When hexagonal AsAuCo (#189) is calculated with PBEsol, the cell volume (9 atoms) is 134.6 Å³. We ran r2SCAN on TaPb2CGe2 (I-4m2) and found that its cell volume is 276.1 Å³ and its number of atoms in the cell is 12. We ran r2SCAN on orthorhombic Al3Mo2W3 (#35) and found that its cell volume (16 atoms) is 248.5 Å³. When orthorhombic Hf2O5Pb (#38) is calculated with PBE, the cell volume (Z = 2) is 231.7 Å³.